Simulation summary

monoclinic Sr2Hf3O8 [C2/m]; r2SCAN, harmonic, at constant volume; harmonic heat capacity at 298 K by r2SCAN 257 J/(mol K)